Simulation summary

Q: What does r²SCAN give for ScZrSi2 in Amm2?
A: The E_above_hull is 11 meV atom⁻¹, the atomization energy per atom is 5.68 eV per atom, the total density of states (TDOS) at E<sub>F</sub> is 0.38 per eV per atom, the bare Sommerfeld coefficient is 3.60 mJ/(mol K²) and the mass density is 4.48 g/cc.

Task: estimate the r²SCAN result for V<sub>5</sub>W<sub>3</sub> in Cmmm, No. 65.
Answer: E_above_hull 12 meV atom⁻¹, atomization energy per atom 5.96 eV per atom, total density of states (TDOS) at E<sub>F</sub> 1.08 per eV per atom, bare Sommerfeld coefficient 20.40 mJ/(mol K²), mass density 11.74 g/cc and formation energy E<sub>f</sub> calculated with spin–orbit coupling (SOC) -0.047 eV per atom